DFT results

formula	space group	case	method	result
In2GaP2Sb	P3m1	-	r2SCAN	minimum optical phonon frequency ω_min at the Γ point (imaginary modes negative) 37.57 cm^-1
SmIrSi3	I4mm	electrons	HSE06	Seebeck coefficient (1e+18 cm⁻³ doping, 900 K) 7 uV/K; Seebeck coefficient (1e+19 cm⁻³ doping, 900 K) 7 uV/K; Seebeck coefficient (1e+20 cm⁻³ doping, 900 K) 7 uV/K; Seebeck coefficient (1e+21 cm⁻³ doping, 900 K) 6 uV/K